Within r2SCAN+rVV10, tetragonal TeSe (#139) is found to have a mean atomic volume of 27.2 Å3/atom.
tetragonal HgP2 (#96) was studied in r2SCAN, where its mean atomic volume equals 23.0 Å3/atom.